Q: What does r2SCAN meta-GGA give for CuLi3O2 (P42/mcm, #132)?
A: The total magnetic moment is 0.00 μB/formula unit.

Q: What does r2SCAN meta-GGA give for Al4BeAs4Te (Imm2, #44)?
A: The total magnetic moment is 0.00 μB/formula unit.

Task: estimate the r2SCAN meta-GGA result for Sn2WV (C2/m, #12).
Answer: total magnetic moment 0.00 μB/formula unit

Task: estimate the DFT (PBEsol) result for V2CoSe4 (C2/m, #12).
Answer: total magnetic moment 0.00 μB/formula unit

Q: What does OFR2 give for Al2Cu2Co (I4/mmm, #139) (remark: other calculations of this phase find no net moment)?
A: The total magnetic moment is 1.57 μB/formula unit.

Q: What does r2SCAN meta-GGA give for Zr2CSe MAX phase (P63/mmc)?
A: The total magnetic moment is 0.00 μB/formula unit.

Task: estimate the r2SCAN meta-GGA result for Zn2Pd2Sr (I4/mmm, #139).
Answer: total magnetic moment 0.00 μB/formula unit

Q: What does DFT (PBE) give for GaPbTlF6 (P3, #143)?
A: The total magnetic moment is 0.00 μB/formula unit.

Task: estimate the DFT (PBE) result for Ni3Pt3CoFe (Pmm2, #25) (remark: another spin order may be lower).
Answer: total magnetic moment 8.25 μB/formula unit

Task: estimate the r2SCAN meta-GGA result for ZnMgRb2F6 (Fm-3m, #225).
Answer: total magnetic moment 0.00 μB/formula unit

Q: What does r2SCAN meta-GGA give for Lu2LiI3 (I4/mmm, #139)?
A: The total magnetic moment is 0.00 μB/formula unit.

Q: What does r2SCAN meta-GGA give for VTi4C4N (I4/m, #87)?
A: The total magnetic moment is 0.00 μB/formula unit.